Computed values

Within r2SCAN with HSE06 band edges, Zn on the In site in stannite-type CuZn2InS4 (at the allowed chemical potentials that minimize its formation energy) (remark: further charges may be stable) is found to have a midgap formation energy of 0.15 eV.